Simulation summary

r²SCAN run on tetragonal yttrium magnesium iridium silicide (Y4MgIrSi2) (I4/mcm, tetragonal), (211) face finished: surface energy = 1.09 J m-2
HSE06 run on triclinic TeSe3O (P1, triclinic) finished: calculated energy band gap = 2.03 eV
r²SCAN run on MoMnPt2 (P4/mmm) finished: plasma energy ħω_p = 3.06 eV, root-mean-square Fermi velocity = 3.73 ×10⁵ m/s, ρ·λ = 22.0 ×10⁻¹⁶ Ω m², lowest plasma frequency ω_p = 2.02 eV, max. plasma freq. = 3.47 eV, ρλ along the most favorable axis = 17.3 ×10⁻¹⁶ Ω m²
r²SCAN run on cubic intermetallic Nb6MnGa (Pm-3, cubic) finished: elastic stiffness constant C11 = 314 GPa, elastic stiffness constant C12 = 86.1 GPa, elastic stiffness constant C44 = 76.5 GPa
r²SCAN run on trigonal intermetallic ScMg2Au3 (P-3m1, trigonal), (0001) face finished: workfunction = 3.80 eV
r²SCAN run on hexagonal titanium zinc aluminum nitride (Ti4ZnAlN2) (P-6m2, hexagonal) finished: absorption cross section per unit volume of a small sphere in water from 400 to 700 nm = 15 μm²/μm³, absorption cross section per unit volume of a small sphere in water from 700 to 1350 nm = 5.4 μm²/μm³
PBEsol run on tetragonal intermetallic CuNiZn2 (P4/mmm, tetragonal) (remark: without LO-TO splitting) finished: highest-frequency Γ mode without LO–TO splitting = 250 cm⁻¹
HSE06 run on trigonal CmCuZnP2 (P3m1, trigonal) finished: calculated energy band gap = 0.00 eV